First-principles data

Q: What does MACE-MPA-0 (machine-learned potential) give for ZnMgSe2 in No. 160 (remark: without LO-TO splitting)?
A: The maximum zone-center phonon frequency (no LO-TO splitting) is 277 1/cm.

Q: What does r2SCAN+rVV10 give for an AuSn4(001) (Ccce)/ZrSiO4(100) (I41/amd) stack?
A: The minimum distance across the interface d_min is 2.25 Å and the interface dipole potential step ΔV is -0.162 eV.

Task: estimate the DFT-r2SCAN result for SnGaCu6 in No. 187.
Answer: volume-normalised absorption cross-section of a small spherical particle in water over 400–700 nm 21 μm²/μm³ and volume-normalised absorption cross-section of a small spherical particle in water over 700–1350 nm 1.9 μm²/μm³

Q: What does r2SCAN shifted to the HSE06 gap give for VCu2LiSe4 in No. 111?
A: The long-wavelength refractive index is 2.55, the clamped-ion dielectric permittivity ε(∞) is 6.48, the n at 589 nm is 2.97, the long-wavelength refractive-index anisotropy is 0.290, the birefringence at a wavelength of 589 nm is 0.468 and the threshold energy for direct absorption of 1 per micrometer is 2.40 eV.

Task: estimate the DFT-HSE06 result for Tl2CdO2 in P63mc.
Answer: calculated smallest direct gap 2.05 eV

Q: What does DFT-r2SCAN give for GaV2Ta in No. 123?
A: The magnitude of the V spin magnetic moment with spin-orbit coupling is 1.57 μB.

Q: What does r2SCAN+rVV10 give for C10H22Cl2CuN2O8S2 in No. 2?
A: The 300 K effective density of valence-band states N_V is 1.8e+20 cm^-3, the separation of the two highest valence bands in the VBM spin channel is 1.63 eV and the energy distance to the opposite-spin VBM is 1.38 eV.

Task: estimate the DFT-r2SCAN result for AlMgY3S7 in No. 173.
Answer: hull distance 18 meV atom⁻¹, E_coh per atom 5.23 eV/atom and mass per unit volume 3.59 g cm⁻³